Simulation summary

C9H4N3OSTl (P21/c, #14) was studied in r2SCAN+rVV10, where its mean Bader charge on thallium atoms equals 0.82 e, its mean Bader charge on carbon atoms equals 0.26 e, its mean Bader charge on oxygen atoms equals -0.65 e, its mean Bader charge on nitrogen atoms equals -0.99 e, its mean Bader charge on hydrogen atoms equals 0.06 e and its mean Bader charge on sulfur atoms equals 0.22 e.

Within r2SCAN, orthorhombic Ni3Sb is found to have a mean Bader charge on nickel atoms of -0.10 e and a mean Bader charge on antimony atoms of 0.29 e.